Simulation summary

We ran r2SCAN on cubic TaYBa2O6 and found that its elastic constant (C11) is 302 GPa, its elastic constant (C12) is 75.3 GPa and its elastic constant (C44) is 73.6 GPa.